[r2SCAN meta-GGA] Pt₂LuSi₂ (space group I4/mmm): resistivity times mean free path along worst axis = 12.6 ×10⁻¹⁶ Ω m²